DFT results

Q: What does r2SCAN+U give for Li5CrCl8 (space group Cmmm)?
A: The rms displacement along one axis at 298 K (Li) is 0.167 Å, the rms displacement along one axis at 298 K (Cr) is 0.102 Å and the rms displacement along one axis at 298 K (Cl) is 0.123 Å.

Q: What does r²SCAN give for Ba2CuO2Se (space group P4/mmm, No. 123)?
A: The rms displacement along one axis at 298 K (Ba) is 0.086 Å, the rms displacement along one axis at 298 K (Cu) is 0.079 Å, the rms displacement along one axis at 298 K (O) is 0.092 Å and the rms displacement along one axis at 298 K (Se) is 0.098 Å.

Task: estimate the r²SCAN result for silver phosphate (Ag3PO4) (space group R3c, No. 161).
Answer: rms displacement along one axis at 298 K (Ag) 0.165 Å, rms displacement along one axis at 298 K (P) 0.116 Å and rms displacement along one axis at 298 K (O) 0.148 Å

Q: What does r²SCAN give for LaCuO3 (space group Pbcm, No. 57)?
A: The rms displacement along one axis at 298 K (La) is 0.068 Å, the rms displacement along one axis at 298 K (Cu) is 0.068 Å and the rms displacement along one axis at 298 K (O) is 0.084 Å.

Task: estimate the r²SCAN result for Li6CuB4O10 (space group P-1, No. 2).
Answer: rms displacement along one axis at 298 K (Li) 0.116 Å, rms displacement along one axis at 298 K (Cu) 0.090 Å, rms displacement along one axis at 298 K (B) 0.086 Å and rms displacement along one axis at 298 K (O) 0.101 Å

Task: estimate the r2SCAN+U result for MgCo3MnO8 (space group C2).
Answer: rms displacement along one axis at 298 K (Mg) 0.091 Å, rms displacement along one axis at 298 K (Co) 0.059 Å, rms displacement along one axis at 298 K (Mn) 0.062 Å and rms displacement along one axis at 298 K (O) 0.071 Å

Q: What does r²SCAN give for Ba2NF (space group R-3m, No. 166)?
A: The rms displacement along one axis at 298 K (Ba) is 0.109 Å, the rms displacement along one axis at 298 K (N) is 0.137 Å and the rms displacement along one axis at 298 K (F) is 0.159 Å.

Task: estimate the r²SCAN result for RbHB2P2O9 (space group P21/c, No. 14).
Answer: rms displacement along one axis at 298 K (Rb) 0.161 Å, rms displacement along one axis at 298 K (H) 0.155 Å, rms displacement along one axis at 298 K (B) 0.088 Å, rms displacement along one axis at 298 K (P) 0.084 Å and rms displacement along one axis at 298 K (O) 0.107 Å